When La₃MoS₆ [P2/m] is calculated with r²SCAN+rVV10, the V/N is 23.6 A^3/atom.

When electrons in the conduction band of SrCu₄Sn₂ [I4/mcm] is calculated with r²SCAN + spin-orbit coupling (remark: The undoped crystal's own electrons and holes change the coefficient by 10 μV/K or more up to 10²¹ per cm³ at 300 K, up to 10²¹ at 600 K and up to 10²¹ at 900 K, and the second set's often at heavier doping and lower temperature too. Those values, of which some even have their sign reversed, hang on the overlap, and on giving electrons and holes the same relaxation time. r2SCAN can close a real gap), the 300 K Seebeck coefficient when doped to 1e+18 carriers per cubic centimeter is -1 uV/K, the 300 K Seebeck coefficient when doped to 1e+19 carriers per cubic centimeter is -1 uV/K, the 300 K Seebeck coefficient when doped to 1e+20 carriers per cubic centimeter is -1 uV/K and the 300 K Seebeck coefficient when doped to 1e+21 carriers per cubic centimeter is 2 uV/K.